crystal	space group	functional	average volume per atom [Å^3/atom]
Sc$_{5}$Ga$_{2}$Ge$_{2}$	Cmce	DFT-r2SCAN	20.2